Calculated properties

* monoclinic Fe2Ga2Mn6SiTi6V (C2/m): r2SCAN DOS(E_F) 0.70 per eV per atom